Simulation summary

crystal & symmetry & case & method & remark & result \\
\hline
tetragonal InLiO$_{2}$ & - & - & DFT-PBEsol & - & lowest zone-centre optic mode frequency (negative when imaginary) 125.6 1/cm \\
triclinic SnZnP$_{2}$O$_{7}$ & P$\bar{1}$ & - & DFT-r2SCAN & - & principal component of the electric field gradient at the zinc site 7.92 ×10²¹ V/m²; η$_{Q}$(Zn) 0.34; Zn quadrupolar coupling constant C$_{Q}$ (absolute value) 23.4 MHz; highest Zn NQR frequency 6.86 MHz; principal component of the electric field gradient at the tin site -17.7 ×10²¹ V/m²; η$_{Q}$(Sn) 0.60 \\
tetragonal Al$_{8}$Pt & I4/mmm & nickel incorporated on the platinum sublattice, substituted fraction x = 1/8 & DFT-r2SCAN & - & a 8.396 Å; lattice parameter c 3.942 Å; average distance from the dopant site to its 12 nearest neighbors 2.718 Å; relative variation of the volume per atom -0.371 % \\
monoclinic GaCd$_{2}$AgS$_{4}$(010) surface & P2 & - & DFT-r2SCAN & - & surface energy σ 0.44 J m⁻² \\
rhombohedral CrMgF$_{6}$ & R$\bar{3}$ & - & MS-PBEl & doubtful: it includes the strain energy of another functional's geometry & E$_{form}$ -2.76 eV per atom \\
monoclinic Pb$_{3}$Li$_{8}$ & C2/m & - & OFR2 & - & mean density of states in a window of roughly ±0.4 eV centred on E$_{F}$ 0.234 states/eV per atom \\
tetragonal GaCd$_{2}$AgTe$_{4}$ & I$\bar{4}$2m & - & r2SCAN with spin–orbit coupling & - & r2SCAN-calculated gap including spin-orbit effects 0.79 eV \\
HfW2O8 & P-3m1 & holes & r2SCAN with spin–orbit coupling & - & S at carrier concentration 1e+18 cm⁻³ and T = 600 K 846 μV K⁻¹; S at carrier concentration 1e+19 cm⁻³ and T = 600 K 648 μV K⁻¹; S at carrier concentration 1e+20 cm⁻³ and T = 600 K 450 μV K⁻¹; S at carrier concentration 1e+21 cm⁻³ and T = 600 K 253 μV K⁻¹ \\